Q: What does HSEsol give for monoclinic CdAl4As2P2S (Pm)?
A: The calculated smallest direct gap is 2.237 eV.

Q: What does r²SCAN+rVV10 give for CeYSe3 (Cmcm)?
A: The mean electron mass is 0.59 m_e.

Q: What does r²SCAN give for orthorhombic Ta5Co (Cmmm)?
A: The volume is 16.9 Å³/atom.

Q: What does r²SCAN+rVV10 give for trigonal InTiTe2 (P-3m1)?
A: The field gradient Vzz (In) is -0.97 ×10²¹ V/m², the field gradient's asymmetry (In) is 0.00, the quadrupole coupling size (In) is 18.1 MHz, the highest NQR line (In) is 3.01 MHz, the field gradient Vzz (Ti) is -1.60 ×10²¹ V/m² and the field gradient's asymmetry (Ti) is 0.00.

Q: What does r²SCAN give for tetragonal La2TiIr4Si3 (P-4m2)?
A: The interband ε2 (3 eV) is 17 and the interband ε2 (5 eV) is 10.

Q: What does r²SCAN give for rippite (KNbSi2O7)?
A: The bulk over shear modulus is 1.83, the longitudinal sound speed is 7.66 km/s, the transverse sound speed is 4.30 km/s, the mean sound speed is 4.79 km/s, the Debye temperature is 589 K and the minimum lattice thermal conductivity is 1.5 W/(m K).

Task: estimate the r²SCAN result for monoclinic K3Pr(PO4)2 (P2_1/m).
Answer: distance to the next conduction band 0.25 eV, hole mass 12 m_e, hole density of states mass 17 m_e and effective density of valence states at 300 K 1.7e+21 per cm³

Task: estimate the HSEsol result for monoclinic HgZnAs4 (Pc).
Answer: calculated least direct gap 1.26 eV, calculated band gap with spin-orbit coupling 1.20 eV, density 6.37 g/cm³ and energy above competing phases 9 meV/atom

Task: estimate the r²SCAN result for tetragonal SrAl8 (I4/mmm).
Answer: colour CIELAB (L*) 92, colour CIELAB (a*) -1, colour CIELAB (b*) 0.00 and colour CIELAB (C*) 1

Task: estimate the r²SCAN result for trigonal TaCr3Al2C2 (P3m1).
Answer: electrons per atom (filled shells, Ta 5d) 4.0, band centre from the Fermi level (filled shells, Ta 5d) -3.46 eV, electrons per atom (filled shells, Cr 3d) 5.1, band centre from the Fermi level (filled shells, Cr 3d) -2.64 eV, electrons per atom (filled shells, Al 3p) 2.2 and band centre from the Fermi level (filled shells, Al 3p) -3.68 eV

Task: estimate the r²SCAN result for LaAu8Al4 (I4/mmm).
Answer: mean Bader basin volume (La) 19.8 Å³, mean Bader basin volume (Au) 23.0 Å³ and mean Bader basin volume (Al) 7.6 Å³

Q: What does r²SCAN with HSE06 band edges give for F at an interstitial site in t-ZrO2 (in the growth that favours it most)?
A: The formation energy with Fermi level in mid gap is 1.34 eV.

Q: What does r²SCAN+rVV10 give for triclinic C6H3B3F9K3 (P-1)?
A: The elastic constant (C44) is 12.9 GPa, the elastic constant (C55) is 9.2 GPa, the elastic constant (C66) is 9.4 GPa, the elastic constant (C14) is 1.5 GPa, the elastic constant (C15) is -3.6 GPa and the elastic constant (C16) is -1.0 GPa.

Task: estimate the r²SCAN+rVV10 result for C15H17FN2O5 (P21).
Answer: energy of formation -0.21 eV/atom

Q: What does r²SCAN with HSE06 band edges give for a Ge interstitial in orthorhombic Ag2GeO3 (P2_12_12_1) (in equilibrium with the phases into which the crystal would decompose) (remark: further charges may be stable)?
A: The formation energy with Fermi level at valence band top (charge +2) is 3.35 eV.

Task: estimate the r²SCAN result for MnCo5Zn2 (I4/mmm).
Answer: energy of formation -0.02 eV/atom

Task: estimate the SG4 result for monoclinic Ga2Al2As3Sb (C2).
Answer: lowest optical phonon at the zone centre (negative if imaginary) 66.42 cm⁻¹

Q: What does r²SCAN give for tetragonal GdNi2Sn2 (P4/nmm)?
A: The percent change of axes for 1 percent of volume (a) is 0.36 and the percent change of axes for 1 percent of volume (c) is 0.27.

Q: What does BLYP+D3(BJ) give for the (001) orthorhombic Ag2SeO4 surface (Fddd) (15.7 Å film) (remark: doubtful: it includes the strain energy of another functional's geometry)?
A: The surface energy is 0.69 J/m2.

Task: estimate the r²SCAN shifted to the HSE06 gap result for trigonal Li2ZrN2 (P-3m1).
Answer: refractive index at long wavelengths 2.53, electronic permittivity 6.40, refractive index at 589 nm 2.69, birefringence at long wavelengths 0.276, birefringence at 589 nm 0.343 and Abbe number 12

Q: What does r²SCAN give for wurtzite BP (P6_3mc)?
A: The electronic permittivity is 8.68, the ionic permittivity is 0.09, the refractive index is 2.95, the birefringence is 0.087, the reflectance below the gap is 0.243 and the electronic polarisability is 4.01 Å³ per formula unit.
Experimentally, BP (F-43m) has an electronic permittivity of 7.8 (300 K) and a refractive index of 3.25 (at 589 nm).

Task: estimate the r²SCAN result for cubic MnCo2As (Fm-3m).
Answer: site moments (Mn) 3.43 μB, site moments (Co) 1.30 μB and site moments (As) 0.05 μB

Task: estimate the HSE result for the (001) tetragonal Be(H2PO2)2 surface (P4_12_12) (outermost layer H, subsurface P, from the bulk band edges).
Answer: surface ionization energy 7.21 eV

Q: What does HSE03 give for a neutral Se vacancy (site 1 of 2) in rhombohedral Pd3Se4 (R-3m) (28-atom cell)?
A: The density of states within about 0.4 eV of the Fermi level is 0.406 states/eV per atom.